LAK predicts that Sr2Mg3ZnP4 (space group P3m1) has a unit cell volume (10 atoms) of 227.7 Å³.
SevenNet-0 (machine-learned potential) gives HfTi4N5 (space group Immm) a unit cell volume (20 atoms) of 201.7 Å³ and a volume per atom of 10.08 Å³.
DFT-r2SCAN gives Sr2ScBiO6 (space group R-3) a conventional cell volume (hexagonal axes, Z = 3) of 415.1 Å³.
DFT-r2SCAN predicts that SrYO2 (space group P-1) has a conventional cell volume (Z = 20) of 1593 Å³ and a volume per atom of 19.91 Å³.
MACE-MPA-0 (machine-learned potential) predicts that Si3Ge5 (space group P-43m) has a unit cell volume (8 atoms) of 176.4 Å³.
DFT-PBEsol predicts that CsBaP (space group P4/nmm) has a unit-cell volume of 246.7 Å³, a number of atoms in the cell of 6 and a volume per atom of 41.11 Å³.
OFR2 gives ZrGe (space group Pnma) a unit-cell volume (8 atoms) of 148.0 Å³.
DFT-r2SCAN predicts that Hf2Nb3Si4 (space group Pnma) has a cell volume (Z = 4) of 591.1 Å³.
DFT-PBEsol gives Zr6CO (space group P312) a cell volume V (Z = 1) of 144.3 Å³.
PET-OMat-S+D3(BJ) (machine-learned potential) gives CdZn5Se6 (space group R3m) a cell volume V (hexagonal axes) of 850.1 Å³ and a number of atoms in the cell of 36.
DFT-PBEsol gives Sr2TiSnO6 (space group P4/mmm) a cell volume of 126.1 Å³ and a number of formula units Z of 1.
DFT-PBE gives CsGaSiS4 (space group I222) a unit-cell volume (14 atoms) of 457.9 Å³.
MACE-MPA-0 (machine-learned potential) gives CSiO4 (space group I-4) a unit cell volume of 129.6 Å³ and a number of atoms in the cell of 12.
PET-OMat-S (machine-learned potential) predicts that FeNiB2 (space group Pmc21) has a unit cell volume of 63.38 Å³ and a number of atoms in the cell of 8.
rMS-RPBEl predicts that Nb6Cr2Sn (space group Imm2) has a unit cell volume (18 atoms) of 302.4 Å³.
BLYP predicts that SrScAgS3 (space group Cmcm) has a unit cell volume (Z = 4) of 552.2 Å³ and a volume per atom of 23.01 Å³.
GFN1-xTB (tight binding) gives SnGeSi6 (space group R3m) a volume of the unit cell (hexagonal axes) of 557.4 Å³ and a number of atoms in the cell of 24.
PET-OMat-S (machine-learned potential) gives VPd2Au (space group Fmmm) a unit cell volume (Z = 4) of 246.0 Å³.
r2SCAN+rVV10 gives Li3LuF6 (space group C2) a volume of the conventional unit cell of 231.6 Å³ and a number of formula units Z of 2.
DFT-PBEsol gives Ru5Si3 (space group Cmmm) a unit cell volume of 204.3 Å³, a number of formula units Z of 2 and a volume per atom of 12.77 Å³.
DFT (LDA) predicts that BaSr2Sn3O9 (space group P4/mmm) has a unit cell volume (15 atoms) of 200.6 Å³.
vdW-DF3-opt2 predicts that Li4OBrCl (space group Cmcm) has a cell volume V of 392.9 Å³ and a number of atoms in the cell of 28.
DFT-r2SCAN gives Al6P5As (space group P3m1) a cell volume (Z = 1) of 250.4 Å³ and a volume per atom of 20.86 Å³.
DFT-PBEsol gives Sn7Ge9 (space group P3m1) a cell volume of 445.8 Å³, a number of formula units Z of 1 and a volume per atom of 27.86 Å³.